Q: What does GGA-PBEsol give for NbSiC2 (#156)?
A: The lowest optical phonon frequency at Γ (imaginary shown as negative) is 142.9 cm⁻¹.